crystal	space group	method	result
WMoRuCo	Pmmm	DFT (PBEsol)	unit-cell volume 54.24 Å³; number of formula units Z 1
hafnium silicate	Cmmm	DFT (PBE)	unit-cell volume 123.1 Å³; number of formula units Z 2
Hf2CoPd	Fm-3m	r2SCAN meta-GGA	unit-cell volume (Z = 4) 274.1 Å³
Ti3O4	I4/mmm	r2SCAN meta-GGA	unit-cell volume 138.7 Å³; number of formula units Z 2
ZnMoN2	P6_3mc	r2SCAN meta-GGA	unit-cell volume (8 atoms) 84.00 Å³
lead pyrosulfate	C2	r2SCANh	unit-cell volume (20 atoms) 321.6 Å³
LiSeS7	Cm	r2SCAN+D3(BJ)	unit-cell volume (Z = 2) 379.8 Å³
lithium oxide	P4_2/mnm	r2SCAN meta-GGA	unit-cell volume (6 atoms) 56.00 Å³; volume per atom 9.333 Å³
tetragonal platinum(II) sulfide	-	PET-OMat-S (machine-learned potential)	unit-cell volume 76.08 Å³; number of atoms in the cell 4
Fe2Co	Cmcm	r2SCAN meta-GGA	unit-cell volume (12 atoms) 137.3 Å³
GdSbTe	P4/nmm	r2SCAN+rVV10	unit-cell volume (Z = 2) 170.0 Å³; volume per atom 28.33 Å³
TlCo2ScSe4	P-3m1	r2SCAN meta-GGA	unit-cell volume (8 atoms) 191.2 Å³